At the DFT (LDA) level, ScTi6Mo (No. 187) shows a unit cell volume (Z = 1) of 131.4 Å³ and a volume per atom of 16.43 Å³.

According to DFT (r2SCAN), Pd2CuZn2Al (No. 19) has a unit cell volume of 328.6 Å³ and a number of formula units Z of 4.

According to hybrid DFT (HSE06), 2H-WSe2 (P63/mmc) has a unit cell volume (Z = 2) of 137.8 Å³ and a volume per atom of 22.97 Å³.

According to DFT (r2SCAN), SmAg2In (No. 139) has a unit cell volume of 180.0 Å³ and a number of formula units Z of 2.